Simulation summary

* Rb2HgSnTe4 (I-42m, No. 121): phonons at Γ and the response to a field (r2SCAN) total (electronic + ionic) dielectric constant passed to AMSET 11.3, effective polar-optical-phonon (POP) energy 14 meV
* NbBr$_{2}$Cl$_{2}$ (#71): phonons at Γ and the response to a field (r2SCAN+rVV10) total (electronic + ionic) dielectric constant passed to AMSET 7.6, effective polar-optical-phonon (POP) energy 26 meV
* argutite (GeO$_{2}$): phonons at Γ and the response to a field (r2SCAN) total (electronic + ionic) dielectric constant passed to AMSET 12.9, effective polar-optical-phonon (POP) energy 83 meV
* SnGeTe2 (R3m): phonons at Γ and the response to a field (r2SCAN+rVV10) total (electronic + ionic) dielectric constant passed to AMSET 157.7, effective polar-optical-phonon (POP) energy 17 meV
* CuAu-ordered CuInS$_{2}$: phonons at Γ and the response to a field (r2SCAN) total (electronic + ionic) dielectric constant passed to AMSET 12.1, effective polar-optical-phonon (POP) energy 33 meV
* Ba$_{2}$PI (#166), temperature: 300, bands: hse06, carriers: holes, doping: 19: phonons at Γ and the response to a field (r2SCAN+rVV10) total (electronic + ionic) dielectric constant passed to AMSET 11.8, effective polar-optical-phonon (POP) energy 23 meV
* LaNb3S6 (P6322), temperature: 900, bands: hse06, carriers: holes, doping: 19: phonons at Γ and the response to a field (r2SCAN+rVV10) total (electronic + ionic) dielectric constant passed to AMSET 14.7, effective polar-optical-phonon (POP) energy 22 meV